Simulation summary

| formula | symmetry | theory | remark | total spin moment [μB/formula unit] |
|---|---|---|---|---|
| Zn3Ge7P6 | I-43m | HSE06 | - | 0.00 |
| PbPdRhSc | I-4m2 | PBEsol | - | 0.00 |
| AuCu15Si8Se16S8 | P1 | r2SCANh | - | 0.00 |
| TcTiGe | P-62m | BEEF-vdW | - | 0.00 |
| Zn3Li3PS3 | Cmc2_1 | HSE06 | - | 0.00 |
| Co3Fe6SiGe2 | C2/m | r2SCAN | another spin order may be lower | 21.16 |
| Co4ZrLuB4 | P4/mmm | r2SCAN | - | 0.00 |
| RhF2 | P2_1/c | r2SCAN | - | 0.00 |